Calculated properties

Pd3 Zn2 (Cmmm), spin-orbit: if heavy
functional: r2SCAN meta-GGA
300 K resistivity of 8-nm-wide square nanowires from r2SCAN, corrected for spin-orbit interaction where applicable: 19.3 μΩ cm

InBr (Cmcm)
functional: PET-OMATPES (a learned potential that was trained on r²SCAN), at its own relaxed structure and not DFT's
E_form: -0.77 eV/atom
measured: formation enthalpy = -175.3 kJ/mol (298.15 K)

Mg2 O4 Pd1 (Imma)
functional: r2SCAN meta-GGA
ion-clamped dielectric constant: 4.92
ε_ion: 4.06
refractive index (RI): 2.22
birefringence magnitude: 0.515
reflectance in the transparent region below the gap: 0.143
high-frequency polarizability α_∞: 10.3 Å³ per formula unit

Fe8 Nb1 Y3 (R3m)
functional: r2SCAN meta-GGA
yttrium 4d occupation number per atom: 2.4
centre of gravity of the occupied Y 4d states with respect to the Fermi energy: -2.06 eV
niobium 4d occupation number per atom: 4.2
centre of gravity of the occupied Nb 4d states with respect to the Fermi energy: -2.29 eV
iron 3d occupation number per atom: 6.7
centre of gravity of the occupied Fe 3d states with respect to the Fermi energy: -2.35 eV

Al1 Bi1 O6 Sr3 (P21/c)
functional: r2SCAN meta-GGA
Al rms displacement from equilibrium along a, ⟨u_a²⟩^(1/2), at 298 K: 0.058 angstrom
root-mean-square displacement of aluminum atoms along b at 298 K: 0.077 angstrom
u_rms,∥c(Al, 298 K): 0.057 angstrom
O rms displacement from equilibrium along a, ⟨u_a²⟩^(1/2), at 298 K: 0.088 angstrom
root-mean-square displacement of oxygen atoms along b at 298 K: 0.093 angstrom
u_rms,∥c(O, 298 K): 0.089 angstrom

Er1 K3 O6 Sm2 (C2/m)
functional: r2SCAN meta-GGA
average volume per atom: 16.6 Å³/atom

manganese borohydride (I41/acd)
functional: r2SCAN meta-GGA
in-plane (ab) hole effective mass: 7.8 m_e
hole effective mass along [001]: 6.3 m_e

TiTaCo (Fmmm)
functional: r2SCAN meta-GGA
44 component of the elastic stiffness tensor in Voigt notation: 26.8 GPa
55 component of the elastic stiffness tensor in Voigt notation: 58.3 GPa
66 component of the elastic stiffness tensor in Voigt notation: 34.3 GPa

Ag(111) on tetragonal ZrO2(100), coincidence cell 4
functional: r²SCAN+rVV10
remark: this method failed a lab check: work of separation
work of separation: 0.942 J/m^2

Ga2 Mn1 O8 W1(010) surface (Cmmm), 10.0 Å thick film
functional: HSEsol
remark: doubtful: it includes the strain energy of another functional's geometry
surface energy per unit area: 0.33 J/m^2

LaN(100) on CaO(100)
functional: r²SCAN+rVV10
work of separation: 0.58 J/m^2
shortest nearest-neighbour distance across the interface: 2.78 angstrom
interfacial dipole: 0.62 eV

CdGaSbS (R3m), Sb vacancy, in the growth that favours it most
functional: r²SCAN+rVV10 with HSE06 band edges
remark: further charges may be stable
defect formation energy at the valence band maximum (q = +3): 2.85 eV
defect formation energy at the valence band maximum (q = +1): 2.37 eV
defect formation energy at the valence band maximum (q = 0): 2.72 eV
defect formation energy at the valence band maximum (q = -1): 2.85 eV

Cu4 Hf1 Te4 (I-42m)
functional: r²SCAN+rVV10
net magnetization: 0.00 μ_B/atom

Ga2 In1 La2 (Cmmm)
functional: r2SCAN meta-GGA
R at λ = 450 nm: 50 %
R at λ = 550 nm: 56 %
R at λ = 633 nm: 56 %
R at λ = 650 nm: 56 %

Rb2 S6 Sn1 Y2 (C2/m)
functional: r2SCAN meta-GGA
r2SCAN E_g w/o SOC: 1.83 eV

Mg1 O6 Ru2 (P321)
functional: r2SCAN meta-GGA
logarithmic volume derivative of the magnetic moment: 0.96
modulus of hydrostatic compression: 218 GPa

ZrCl3 (P63/mcm)
functional: r²SCAN0
calculated E_g^dir: 2.40 eV

silver fluoride (P-6m2)
functional: r2SCAN meta-GGA
electron mass m* in the basal (ab) plane: 0.40 m_e
electron effective mass along c: 0.39 m_e

Pd2ZrSn (Fm-3m)
functional: r2SCAN meta-GGA
g(E_F): 0.41 per eV per atom

Cr1 Pd1 Rh6 (P4/mmm)
functional: r2SCAN meta-GGA
E_form: -0.05 eV/atom

La4 Mn1 Se7 (Cm)
functional: HSE06 hybrid DFT
calculated E_g^dir: 1.79 eV

Bi1 Mn2 Pd8 (C2/m)
functional: r2SCAN meta-GGA
average volume per atom: 15.7 Å³/atom

Al8 La3 Sr1 (R3m)
functional: r2SCAN meta-GGA
11 component of the elastic stiffness tensor in Voigt notation: 127 GPa
12 component of the elastic stiffness tensor in Voigt notation: 32.6 GPa
13 component of the elastic stiffness tensor in Voigt notation: 35.5 GPa
33 component of the elastic stiffness tensor in Voigt notation: 126 GPa
44 component of the elastic stiffness tensor in Voigt notation: 48.8 GPa
14 component of the elastic stiffness tensor in Voigt notation: 3.6 GPa

Cr1 Ni6 Si1 (P4/mmm)
functional: PBEsol+DMFT
largest local d moment surviving at long times in the paramagnet: 2.222 μ_B
largest instantaneous d-shell moment m_inst: 2.864 μ_B